Task: estimate the r2SCAN result for Al5Co2Cu2Ni [No. 2].
Answer: volume 12.0 Å³ per atom

Q: What does LDA give for CdIn2Mg2Zn [No. 115]?
A: The computed band gap is 0.00 eV.

Task: estimate the r2SCAN result for As2CaF13H [No. 14].
Answer: mean Bader charge (Ca) 1.75 e, mean Bader charge (As) 3.27 e, mean Bader charge (H) 0.76 e and mean Bader charge (F) -0.70 e

Task: estimate the r²SCAN with HSE06 band edges result for Mo2B deposited on α-Ga2O3(11-20) (remark: this method failed its lab check).
Answer: electron barrier 0.35 eV and hole barrier 4.28 eV

Q: What does r2SCAN give for CdMg3O6Zn2 [No. 25]?
A: The lattice constant a is 3.279 Å, the lattice constant b is 3.282 Å and the lattice constant c is 13.92 Å.

Q: What does HSE06 give for Cl8CsCu2Sn [No. 2]?
A: The computed band gap is 0.91 eV.

Task: estimate the PBEsol result for CuHfSc [No. 107].
Answer: bulk modulus 96 GPa

Task: estimate the r2SCAN result for B2Co2Y [No. 139].
Answer: highest phonon frequency 639 cm-1, mean phonon frequency 351 cm-1, Debye temperature of the mean phonon frequency 673 K, widest phonon gap 90 cm-1, zero point energy 65.3 meV/atom and isochoric specific heat at 298 K 0.422 J/(g K)

Task: estimate the r2SCAN result for a missing O atom neighboring an Al-for-Ga substitution in IGZO [No. 10] (long-range-ordered alloy).
Answer: transition level above valence band (+2/0) 1.50 eV

Q: What does r2SCAN give for AgPt2Zr [No. 139]?
A: The density of states within about 0.4 eV of the Fermi level is 0.348 states/eV per atom.

Q: What does r²SCAN+U+rVV10 shifted to the HSE06 gap give for Cl6KTi2 [No. 12]?
A: The computed onset above band gap is 0.00 eV, the onset of direct absorption at 10 per μm is 1.04 eV and the direct absorption at 589 nm is 0.042 per μm.

Task: estimate the r²SCAN+U+rVV10 result for Cl6MnRbTi [No. 15].
Answer: electron mass (at 2° from the normal to the bc plane) 7.5 m_e